Calculated properties

When Ni3Pt4Sb (space group I4/mmm) is calculated with r2SCAN, the formation enthalpy is -0.15 eV atom⁻¹.

When ScZrSi4 (space group F-43m) is calculated with HSE06, the lowest q = 0 optical phonon frequency ν_opt (minus sign if imaginary) is 116.7 cm⁻¹.

We ran r2SCAN+rVV10 on a film of hexagonal Si3N4(11-20) on hexagonal AlN(10-10) and found that its interfacial work of separation is 1.78 J m⁻², its shortest nearest-neighbor distance across the interface is 1.60 Å and its interface dipole barrier is 2.76 eV.

We ran G0W0+BSE on C7H3F2N (space group P21/m) (at p = 2 GPa) and found that its binding energy E_bind of the lowest momentum-direct exciton is 1.335 eV, its optical gap (lowest bright exciton) is 4.228 eV and its refractive index n at 589 nm with electron-hole interaction is 1.778.

We ran r2SCAN on Sr3Mo2N6 (space group Imm2) and found that its elastic stiffness C11 is 193 GPa, its elastic stiffness C12 is 59.8 GPa, its elastic stiffness C13 is 75.9 GPa, its elastic stiffness C22 is 186 GPa, its elastic stiffness C23 is 68.7 GPa and its elastic stiffness C33 is 50.0 GPa.

When electrons in the conduction band of half-Heusler HfPdSn (space group F-43m) is calculated with HSE06 + spin-orbit coupling, the absolute Seebeck coefficient S(T = 900 K) at doping level N = 1e+18 cm⁻³ is -90 μV K⁻¹, the absolute Seebeck coefficient S(T = 900 K) at doping level N = 1e+19 cm⁻³ is -290 μV K⁻¹, the absolute Seebeck coefficient S(T = 900 K) at doping level N = 1e+20 cm⁻³ is -269 μV K⁻¹ and the absolute Seebeck coefficient S(T = 900 K) at doping level N = 1e+21 cm⁻³ is -106 μV K⁻¹.

When valence-band holes in In2GeS4 (space group C2/m) is calculated with HSE06 + spin-orbit coupling, the peak thermoelectric power factor per relaxation time at 300 K is 16 ×10¹⁰ W/(m K² s), the peak thermoelectric power factor per relaxation time at 600 K is 40 ×10¹⁰ W/(m K² s) and the peak thermoelectric power factor per relaxation time at 900 K is 65 ×10¹⁰ W/(m K² s).

When Zr5Sb (space group Cmmm) is calculated with r2SCAN, the reflectivity at 450 nm is 55 %, the reflectivity at 550 nm is 52 %, the reflectivity at 633 nm is 51 % and the reflectivity at 650 nm is 52 %.

When melt-quenched amorphous (ZrO2)0.585(Ta2O5)0.152(SiO2)0.195(Y2O3)0.067 is calculated with r2SCAN+rVV10 (remark: a learned potential made the glass; this method failed its lab check; its conductivities tend to be low), the Allen-Feldman thermal conductivity at 600 K is 0.968 W/(m K).

We ran r2SCAN with HSE06 band edges on crystalline Ir3Zn on a HfO2 substrate, with 4.5 O/nm² at the interface (remark: a learned potential made the glass; doubtful) and found that its p-type SBH is 2.362 eV.

When LaBi4Fe5O15 (space group P1) is calculated with r2SCAN+U, the formation enthalpy is -1.79 eV atom⁻¹.

When Y5ScN6 (space group C2/m) (absolute temperature 600 K) is calculated with r2SCAN, the median MFP of heat-carrying phonons is 13 nm, the median heat-carrier speed is 4.0 km/s and the median τ of heat-carrying phonons is 2.9 ps.

We ran r2SCAN on CaNi4SbAs2 (space group P4/mmm) and found that its arsenic 4s occupation number per atom is 1.7, its As 4s-band center vs. EF (occupied states) is -12.09 eV, its arsenic 4p occupation number per atom is 4.0 and its As 4p-band center vs. EF (occupied states) is -4.35 eV.

When an Al0.25Ga0.75As0.5P0.5/In0.125Al0.1875Ga0.6875As heterostructure, pseudomorphic on GaAs(001) is calculated with HSE06 + spin-orbit coupling, the CBO (second layer relative to the first layer) is -0.176 eV, the VBO (first layer relative to the second layer) is -0.248 eV, the calculated energy gap of the first layer is 1.81 eV and the calculated energy gap of the second layer is 1.38 eV.

When Ta2Ir5RuGe4 (space group I4/mmm) is calculated with PBEsol, the near-Fermi-level density of states (DOS, window half-width ≈ 0.4 eV) is 0.439 states/eV per atom.

We ran r2SCAN+D3(BJ) on a sheet of N2S3Cl2 (space group P21) (1 layer) and found that its cleavage energy is 0.26 J m⁻².